Calculations on Sr4Rh (Cmce) with r²SCAN yield a plasma energy (a) of 2.5 eV, a plasma energy (b) of 2.7 eV and a plasma energy (c) of 2.5 eV. With r²SCAN, we obtain for barium monosilicide (Cmcm, No. 63) a plasma energy (a) of 1.3 eV, a plasma energy (b) of 1.1 eV and a plasma energy (c) of 2.4 eV. Calculations on Sc3As2Te (P63/mmc) with r²SCAN yield a plasma energy of 2.9 eV, a root mean square Fermi speed of 0.49 ×10⁶ m/s, a coupling weighted logarithmic mean phonon energy of 22 meV, a coupling weighted root mean square phonon energy of 25 meV, a lambda times mean square phonon energy of 81 meV² and a phonon energy below which half of lambda lies of 26 meV. With PBEsol + spin-orbit coupling, we obtain for Pt5ZnP (P4/mmm, No. 123) a plasma energy of 3.7 eV, a root mean square Fermi speed of 0.40 ×10⁶ m/s, a coupling weighted logarithmic mean phonon energy of 11 meV, a coupling weighted root mean square phonon energy of 16 meV, a lambda times mean square phonon energy of 78 meV² and a phonon energy below which half of lambda lies of 11 meV. Calculations on CaSn3 (Pm-3m, No. 221) with PBEsol + spin-orbit coupling yield a plasma energy of 4.8 eV, a root mean square Fermi speed of 0.89 ×10⁶ m/s, a states of both spins at Fermi level of 0.28 per eV per atom, an electron phonon coupling lambda of 0.43, a transport electron phonon coupling of 0.42 and a phonon energy below which half of the transport coupling lies of 9.9 meV. With PBEsol, we obtain for YMnC2 (Cmcm, No. 63) a plasma energy (carriers by spin, majority) of 2.4 eV, a states at Fermi level (carriers by spin, majority) of 0.17 per eV per atom, an electron phonon coupling lambda (carriers by spin, majority) of 0.33, a transport electron phonon coupling (carriers by spin, majority) of 0.33, a plasma energy (carriers by spin, minority) of 2.3 eV and a states at Fermi level (carriers by spin, minority) of 0.39 per eV per atom. With r²SCAN, we obtain for CsCl-type TiRu a plasma energy of 4.7 eV, a root mean square Fermi speed of 0.74 ×10⁶ m/s, a coupling weighted logarithmic mean phonon energy of 27 meV, a coupling weighted root mean square phonon energy of 29 meV, a lambda times mean square phonon energy of 110 meV² and a phonon energy below which half of lambda lies of 27 meV. With r²SCAN, we obtain for B2 MgAg (Pm-3m) a plasma energy of 8.6 eV, a root mean square Fermi speed of 1.38 ×10⁶ m/s, a coupling weighted logarithmic mean phonon energy of 13 meV, a coupling weighted root mean square phonon energy of 18 meV, a lambda times mean square phonon energy of 77 meV² and a phonon energy below which half of lambda lies of 10 meV.